Calculations on TeSe2 (P1, No. 1) with r²SCAN+rVV10 yield a C44 of 23.7 GPa, a C55 of 7.8 GPa, a C66 of 25.6 GPa, a C14 of -9.3 GPa, a C15 of 0.5 GPa and a C16 of -0.5 GPa.
Calculations on Rb2PtSeS (Imm2, No. 44) with r²SCAN+rVV10 yield a C44 of 16.2 GPa, a C55 of 29.0 GPa and a C66 of 8.7 GPa.
With r2SCAN, we obtain for Nb6GaSn (Amm2) a C11 of 300 GPa, a C12 of 143 GPa, a C13 of 87.1 GPa, a C22 of 235 GPa, a C23 of 120 GPa and a C33 of 284 GPa.
Calculations on C22H20F4I2N4O2 (P-1, No. 2) with r²SCAN+rVV10 yield a C11 of 31.7 GPa, a C12 of 15.1 GPa, a C13 of 9.0 GPa, a C22 of 16.5 GPa, a C23 of 8.0 GPa and a C33 of 19.6 GPa.
With r2SCAN, we obtain for NiRhCuZn (F-43m, No. 216) a C11 of 210 GPa, a C12 of 177 GPa and a C44 of 115 GPa.
With r2SCAN, we obtain for CHA-type silicon(IV) oxide a C11 of 98.3 GPa, a C12 of 64.5 GPa, a C13 of 62.5 GPa, a C33 of 64.7 GPa, a C44 of 25.4 GPa and a C14 of 3.7 GPa.
With r²SCAN+rVV10, we obtain for Ag2In2Te3Se (C2) a C44 of 18.6 GPa, a C55 of 11.9 GPa, a C66 of 19.8 GPa, a C15 of -5.7 GPa, a C25 of 0.7 GPa and a C35 of 5.1 GPa.
Calculations on Pd2Te2Se (P2_1/m, No. 11) with r2SCAN yield a C44 of 32.0 GPa, a C55 of 14.7 GPa, a C66 of 13.7 GPa, a C15 of 2.8 GPa, a C25 of -1.2 GPa and a C35 of 6.2 GPa.
Calculations on BaSrCu4Si2 (P-6m2, No. 187) with r2SCAN yield a C11 of 164 GPa, a C12 of 54.9 GPa, a C13 of 21.1 GPa, a C33 of 108 GPa and a C44 of 12.0 GPa.
With r²SCAN+U, we obtain for Fe15O16 (P1, No. 1) a C45 of 3.7 GPa, a C46 of 4.8 GPa and a C56 of 6.3 GPa.
Calculations on C6H9NO6 (Cc, No. 9) with r²SCAN+rVV10 yield a C46 of 0.3 GPa.
With r2SCAN, we obtain for Ti4CuZn (P4/mmm, No. 123) a C11 of 205 GPa, a C12 of 62.0 GPa, a C13 of 117 GPa, a C33 of 154 GPa, a C44 of 112 GPa and a C66 of 49.0 GPa.
Calculations on Sr3PdZn (P21/m) with r2SCAN yield a C46 of -2.5 GPa.
With r²SCAN+rVV10, we obtain for Sr2PdSi (R3m, No. 160) a C11 of 65.1 GPa, a C12 of 26.3 GPa, a C13 of 8.1 GPa, a C33 of 36.1 GPa, a C44 of 3.7 GPa and a C14 of 1.7 GPa.
With r2SCAN, we obtain for Y2Cu4Ga3Sn (P-4m2) a C11 of 166 GPa, a C12 of 47.6 GPa, a C13 of 82.7 GPa, a C33 of 147 GPa, a C44 of 43.1 GPa and a C66 of 41.8 GPa.
Calculations on LaPt2Al4Si (P4/nmm, No. 129) with r2SCAN yield a C11 of 182 GPa, a C12 of 88.0 GPa, a C13 of 86.8 GPa, a C33 of 202 GPa, a C44 of 66.9 GPa and a C66 of 68.7 GPa.